Task: estimate the r²SCAN+rVV10 with HSE06 band edges result for Ni_Be in rhombohedral BeK4P2 (space group R-3m) (remark: further charges may be stable).
Answer: acceptor level (0/−) above Ev 1.78 eV and acceptor level (0/−) below Ec 0.11 eV

Q: What does DFT-r2SCAN give for hexagonal Ga2RhZr6 (space group P-62m)?
A: The average QTAIM atomic volume of Zr is 18.1 Å3, the average QTAIM atomic volume of Rh is 25.0 Å3 and the average QTAIM atomic volume of Ga is 24.6 Å3.

Task: estimate the DFT-r2SCAN result for rhombohedral NpMg3Cs2F12 (space group R-3m).
Answer: enthalpy of formation -3.70 eV/atom

Q: What does r²SCAN+rVV10 give for monoclinic W2Ti13O32 (space group C2)?
A: The enthalpy of formation is -3.17 eV/atom.